Task: estimate the PBEsol with the coupling to phonons result for SrBa$_{3}$ (space group #221).
Answer: Sommerfeld constant γ 30.79 mJ/(mol K²)